{"formula": "Zn₅Cd₂MgTe₈", "sg": "P3m1", "xc": "PBE", "volume of the conventional unit cell [Å³]": 504.7, "number of formula units Z": 1}
{"formula": "ScPd6Bi", "sg": "Fm-3m", "xc": "r2SCAN", "volume of the conventional unit cell (Z = 4) [Å³]": 525.1}
{"formula": "ScBiF₆", "sg": "Imma", "xc": "PBE", "volume of the conventional unit cell (32 atoms) [Å³]": 789.8}
{"formula": "Na2PdC2", "sg": "P-3m1", "xc": "PBEsol", "volume of the conventional unit cell [Å³]": 89.81, "number of atoms in the cell": 5, "volume per atom [Å³]": 17.96}
{"formula": "Ga₃PtSc₂", "sg": "P3m1", "xc": "r2SCAN", "volume of the conventional unit cell (6 atoms) [Å³]": 107.6}
{"formula": "Zr₂BaCAs₂", "sg": "P4/mmm", "xc": "r2SCAN", "volume of the conventional unit cell [Å³]": 137.3, "number of formula units Z": 1}
{"formula": "Ag₃Li", "sg": "I4/mmm", "xc": "PET-OMAD-S (machine-learned potential)", "volume of the conventional unit cell [Å³]": 127.9, "number of atoms in the cell": 8, "volume per atom [Å³]": 15.99}
{"formula": "Mg₁₂SbTe₁₀I", "sg": "Pmm2", "xc": "r2SCAN+rVV10", "volume of the conventional unit cell (24 atoms) [Å³]": 799.0}
{"formula": "alpha-tin", "sg": "Fd-3m", "xc": "PBEsol", "volume of the conventional unit cell (8 atoms) [Å³]": 277.5, "volume per atom [Å³]": 34.69}
{"formula": "hexagonal Laves phase Mg₂Ca", "xc": "MACE-MPA-0 (machine-learned potential)", "volume of the conventional unit cell [Å³]": 340.4, "number of formula units Z": 4}
{"formula": "Ag₃IBr₂", "sg": "P-3m1", "xc": "r2SCAN", "volume of the conventional unit cell (Z = 1) [Å³]": 154.2}
{"formula": "NbW4Mo", "sg": "C2/m", "xc": "HSE06", "volume of the conventional unit cell [Å³]": 192.0, "number of atoms in the cell": 12}